Simulation summary

Q: What does r2SCAN give for CoRh5 [P4/mmm]?
A: The number of 3d electrons per cobalt atom in filled states is 7.6, the occupied Co 3d band center relative to the Fermi level is -3.00 eV, the number of 4d electrons per rhodium atom in filled states is 8.2 and the occupied Rh 4d band center relative to the Fermi level is -3.08 eV.

Q: What does r2SCAN give for V₂Ru₃Ga [P4/mmm]?
A: The 11 component of the elastic stiffness tensor in Voigt notation is 386 GPa, the 12 component of the elastic stiffness tensor in Voigt notation is 190 GPa, the 13 component of the elastic stiffness tensor in Voigt notation is 170 GPa, the 33 component of the elastic stiffness tensor in Voigt notation is 407 GPa, the 44 component of the elastic stiffness tensor in Voigt notation is 119 GPa and the 66 component of the elastic stiffness tensor in Voigt notation is 134 GPa.

Task: estimate the r²SCAN+rVV10 result for Ba₃Pd₂Sb₃ [Cmcm].
Answer: average net Bader charge per Ba atom 1.23 e, average net Bader charge per Pd atom -0.74 e and average net Bader charge per Sb atom -0.74 e

Q: What does TM give for Y2SiS [P4/mmm]?
A: The theoretical E_g is 0.00 eV.

Q: What does HSE06 give for BiMg2VO6 [Pnma]?
A: The theoretical E_g is 4.61 eV.

Task: estimate the r2SCAN result for LiN3 [C2/m].
Answer: average second-order on-site IFC of Li atoms 36 N/m and average second-order on-site IFC of N atoms 711 N/m

Task: estimate the r²SCAN+rVV10 result for the (110) face of Pb₂Ti₃O₈ [C2/m] (outermost layer O, subsurface O and Pb).
Answer: perpendicular relaxation of the outermost oxygen atoms away from the slab's central plane -0.78 Å

Task: estimate the r2SCAN result for TlInCr₂O₈ [C2/m].
Answer: r2SCAN gap without SOC 2.58 eV

Q: What does r²SCAN+U give for NiInO₃ [Cc] (remark: the magnetic order is undecided)?
A: The max. atomic moment is 1.13 Bohr magnetons, the net magnetization is 0.07 T, the absolute spin polarisation at the Fermi level is 100 % and the E(lowest non-FM order) − E(FM) is -9 meV per magnetic atom.

Task: estimate the r²SCAN+rVV10 with HSE06 band edges result for Eu substituting for Cu in CuGa₃As₂Te₂ [P-4m2] (remark: further charges may be stable).
Answer: number of unpaired electrons in the +1 charge state 7

Q: What does r2SCAN give for Sr2Zn3Al [Cm]?
A: The real part of the dielectric constant at a wavelength of 633 nm is -9.0 and the imaginary part of the dielectric function at 633 nm is 22.

Q: What does r²SCAN+U give for Al₃CrO₆ [Pc] (evaluated at temperature T = 300 K)?
A: The cutoff frequency for 50% of the phonon heat transport in 100 nm grains is 170 cm-1 and the cutoff frequency for 90% of the phonon heat transport in 100 nm grains is 356 cm-1.

Q: What does r2SCAN give for Y₂Rh₅SiB₂ [P4/mbm]?
A: The bare conduction-electron plasma energy E_p is 3.22 eV, the lowest principal unscreened plasma frequency is 1.43 eV, the lowest plasmon energy is 13.30 eV, the solar energy absorption of an opaque layer is 48 %, the daylight transmission at 10 nm thickness is 26 % and the hyperbolic spectral bandwidth Δ(ħω) is 0.00 eV.

Task: estimate the r2SCAN result for CdGa₂SiO₆ [C2/c].
Answer: ΔE(VB1–VB2) 0.00 eV

Task: estimate the r2SCAN result for Mn₃PdPt₄ [Cmmm].
Answer: magnetization M 0.53 μB per atom

Q: What does r²SCAN+rVV10 give for a CaSe(100)/AgInSe₂(101) stack?
A: The interface separation energy is 0.357 J m⁻², the shortest nearest-neighbour distance across the interface is 2.77 Å and the interfacial dipole energy is -1.03 eV.